Computed values

Pt2TaS3TeSe2 in No. 8 was studied in r2SCAN+D3(BJ), where its unit cell volume (Z = 2) equals 387.1 Å³ and its volume per atom equals 21.51 Å³. Within r2SCAN+rVV10, SnAg2Se2S in No. 36 is found to have a unit cell volume of 624.7 Å³ and a number of formula units Z of 4. Within DFT-PBEsol, Al2RhIrRu2Ti2 in No. 107 is found to have a unit cell volume of 220.4 Å³, a number of formula units Z of 2 and a volume per atom of 13.77 Å³. Within PET-OMat-S (machine-learned potential), CsICl2 (cesium dichloroiodate) in No. 194 is found to have a unit cell volume of 444.4 Å³ and a number of formula units Z of 2. Cu5Mg in No. 155 was studied in EAM (force field), where its unit cell volume (hexagonal axes, Z = 3) equals 250.7 Å³. Within r2SCAN+U+rVV10, LaVF7 in P-1 is found to have a unit cell volume of 244.1 Å³, a number of formula units Z of 2 and a volume per atom of 13.56 Å³. Within DFT-r2SCAN, Pd2NbHf3 in No. 99 is found to have a unit cell volume (Z = 1) of 113.1 Å³. CuYSi in No. 194 was studied in DFT-PBE, where its unit cell volume equals 112.3 Å³ and its number of atoms in the cell equals 6. NbRu3N4 in No. 221 was studied in DFT (LDA) (remark: doubtful), where its unit cell volume (8 atoms) equals 77.60 Å³. Within mBEEF, Sn4AgPd in No. 123 is found to have a unit cell volume (6 atoms) of 141.4 Å³ and a volume per atom of 23.57 Å³. Al5InSb6 in No. 157 was studied in AM05, where its unit cell volume (12 atoms) equals 365.9 Å³. Cd4PbS5 in No. 44 was studied in DFT-r2SCAN, where its unit cell volume equals 543.8 Å³, its number of atoms in the cell equals 20 and its volume per atom equals 27.19 Å³. Within DFT-PBEsol, vacancy-ordered double perovskite WRb2Cl6 is found to have a unit cell volume of 953.7 Å³, a number of formula units Z of 4 and a volume per atom of 26.49 Å³. Re6CsS8Br3 in No. 14 was studied in DFT-r2SCAN, where its unit cell volume (Z = 4) equals 1849 Å³. Within HISS, Pd2Ni3Co in No. 10 (remark: doubtful: the cell isn't fully relaxed) is found to have a unit cell volume of 79.88 Å³ and a number of formula units Z of 1. MgHg4Se4Te in No. 44 was studied in r2SCAN+rVV10, where its unit cell volume equals 592.9 Å³ and its number of formula units Z equals 2. NiCoFe in No. 25 was studied in DFT-PBEsol, where its unit cell volume (6 atoms) equals 63.98 Å³. RhFeI6 in No. 162 was studied in r2SCAN+U+rVV10, where its unit cell volume equals 278.0 Å³, its number of formula units Z equals 1 and its volume per atom equals 34.75 Å³. Within r2SCAN+D3(BJ)-ATM, IrRbS2 in No. 166 is found to have a unit cell volume (hexagonal axes) of 249.8 Å³ and a number of atoms in the cell of 12. Within DFT-r2SCAN, Ti5In2Sn in I4/mmm is found to have a unit cell volume (Z = 2) of 298.1 Å³ and a volume per atom of 18.63 Å³. BaTbCuO5B in No. 100 was studied in DFT-r2SCAN, where its unit cell volume (Z = 2) equals 220.0 Å³. rhombohedral elemental antimony in No. 166 was studied in DFT-PBEsol, where its unit cell volume (hexagonal axes) equals 177.7 Å³, its number of atoms in the cell equals 6 and its volume per atom equals 29.62 Å³. Y2Ti2GeSi in P4mm was studied in PET-OMat-S (machine-learned potential), where its unit cell volume equals 124.9 Å³ and its number of formula units Z equals 1. Ge2Te3 in No. 162 was studied in r2SCAN+rVV10, where its unit cell volume (Z = 2) equals 294.9 Å³ and its volume per atom equals 29.49 Å³. Ni3MnGe2 in No. 11 was studied in r2SCAN+rVV10, where its unit cell volume (Z = 2) equals 148.8 Å³. Within DFT-r2SCAN, Sn2Ba3O7 in No. 65 is found to have a unit cell volume (Z = 2) of 377.9 Å³ and a volume per atom of 15.74 Å³. Within DFT-HSE06, Pd3NiNb4Ta4 in No. 107 is found to have a unit cell volume (24 atoms) of 395.9 Å³. cubic perovskite GeTiO3 was studied in DFT-r2SCAN, where its unit cell volume (5 atoms) equals 57.23 Å³ and its volume per atom equals 11.45 Å³. Ga3Al2P2Sb3 in Imm2 was studied in PBE+D3, where its unit cell volume (20 atoms) equals 515.3 Å³. KLiMoO4 (potassium lithium molybdate) in No. 173 was studied in r2SCANh, where its unit cell volume (14 atoms) equals 239.5 Å³. TlI-type stannous sulfide was studied in r2SCAN+rVV10, where its unit cell volume (Z = 4) equals 190.9 Å³. Within MACE-MPA-0 (machine-learned potential), HfGe2 in Cmcm is found to have a unit cell volume (12 atoms) of 214.1 Å³ and a volume per atom of 17.84 Å³.